Simulation summary

DFT (r2SCAN) predicts that VB3 (space group No. 166) has a total magnetic moment of 0.00 μB/formula unit. r2SCAN+rVV10 gives KAsF6 (space group P-1) a total magnetic moment of 0.00 μB/formula unit. DFT (r2SCAN) gives Mg2Sc3AlS8 (space group No. 166) a total magnetic moment of 0.00 μB/formula unit. DFT (r2SCAN) predicts that RbHf9N10 (space group No. 187) has a total magnetic moment of 0.00 μB/formula unit. DFT (r2SCAN) predicts that cubic quadruple perovskite LaMn7O12 has a total magnetic moment of 28.0 μB/formula unit. DFT (PBEsol) gives Hf2Nb2Rh (space group I4/mmm) a total magnetic moment of 0.00 μB/formula unit. DFT (r2SCAN) predicts that Ru4ZnGeSi3 (space group Cmcm) has a total magnetic moment of 0.00 μB/formula unit. hybrid DFT (HSE06) gives monoclinic GeO2 (space group No. 14) a total magnetic moment of 0.00 μB/formula unit. DFT (PBEsol) gives Nb6GaCo (space group No. 200) a total magnetic moment of 0.43 μB/formula unit. r2SCAN+D4 predicts that Te3Cl2 (space group No. 13) has a total magnetic moment of 0.00 μB/formula unit. hybrid DFT (HSE06) predicts that AgO (space group No. 14) has a total magnetic moment of 0.00 μB/formula unit. hybrid DFT (HSE06) predicts that Pt4Ni3Ga (space group I4/mmm) has a total magnetic moment of 4.47 μB/formula unit.